First-principles data

orthorhombic AlGaBSb3 (Imm2) was studied in MACE-MPA-0 (machine-learned potential), where its cell volume V (12 atoms) equals 307.6 Å³.
trigonal InSn2Cu7Ag2 (P3m1) was studied in WC, where its volume of the unit cell equals 179.2 Å³, its number of atoms in the cell equals 12 and its volume per atom equals 14.93 Å³.
Within r2SCAN, monoclinic Sn2CdPb5S8 (Cm) is found to have a conventional cell volume (32 atoms) of 820.7 Å³.
Ga2SeS2 (Imm2) was studied in r²SCAN+rVV10, where its conventional cell volume (Z = 2) equals 224.1 Å³.
Within HSE06, CoGa3 (P42/mnm) is found to have a unit cell volume of 244.2 Å³ and a number of formula units Z of 4.
LiHfNiAl (F-43m) was studied in r2SCAN, where its cell volume equals 224.8 Å³ and its number of atoms in the cell equals 16.
Within r2SCAN, Ni8Pt (I4/mmm) is found to have a unit cell volume (Z = 2) of 200.2 Å³.
Within LDA, 3R-molybdenum diselenide is found to have a cell volume V (hexagonal axes) of 175.0 Å³ and a number of atoms in the cell of 9.
Within r²SCAN+rVV10, orthorhombic AlAgI3Br (Pnma) is found to have a cell volume (24 atoms) of 900.2 Å³ and a volume per atom of 37.51 Å³.
monoclinic Y4GaInN6 (Cm) was studied in r2SCAN, where its cell volume equals 380.8 Å³, its number of formula units Z equals 2 and its volume per atom equals 15.87 Å³.
cubic B2O3 (boron oxide) (I213) was studied in PBE, where its unit cell volume (Z = 4) equals 329.4 Å³.
HfV2Te4 (C2/m) was studied in PET-OMat-S (machine-learned potential) (remark: not the ground state), where its cell volume V (14 atoms) equals 365.2 Å³.
tetragonal Ag3SbTe4 (I-42m) was studied in PBEsol, where its volume of the unit cell equals 511.2 Å³ and its number of atoms in the cell equals 16.
Within LAK, KLiSeO4 (F-43m) is found to have a unit cell volume (28 atoms) of 514.7 Å³.
Within SevenNet-0+D3(BJ) (machine-learned potential), rhombohedral Cd2GeSiO6 (R3) is found to have a unit-cell volume (hexagonal axes) of 331.1 Å³, a number of formula units Z of 3 and a volume per atom of 11.04 Å³.
monoclinic PtSn3Se8 (C2/m) was studied in PBE+D3(BJ), where its cell volume (24 atoms) equals 579.2 Å³.
Within r²SCAN+D3(BJ)-ATM, monoclinic SbSeCl (C2/m) is found to have a unit cell volume of 333.2 Å³ and a number of formula units Z of 4.
Within r²SCAN+rVV10, Ca3PdAs2 (Pnma) is found to have a unit cell volume (24 atoms) of 569.8 Å³ and a volume per atom of 23.74 Å³.
monoclinic Sn2P2Se6 (tin selenohypodiphosphate) (P21/c) was studied in PBEsol, where its cell volume equals 492.0 Å³ and its number of formula units Z equals 2.
trigonal Ga11K31Te12 (P3) was studied in r2SCAN, where its volume of the conventional unit cell equals 2291 Å³ and its number of formula units Z equals 1.
Y2CuO4 (Cmce) was studied in r²SCAN+U+rVV10, where its conventional cell volume (Z = 4) equals 347.8 Å³ and its volume per atom equals 12.42 Å³.
orthorhombic Co2CaSiSb (Fmm2) was studied in PBEsol, where its unit-cell volume (Z = 4) equals 333.7 Å³.
trigonal FePd (iron palladium) (P3m1) was studied in MEAM (force field), where its unit cell volume (Z = 2) equals 54.05 Å³.
Within SCAN, cubic TlAuLi2 (F-43m) is found to have a conventional cell volume of 274.6 Å³ and a number of formula units Z of 4.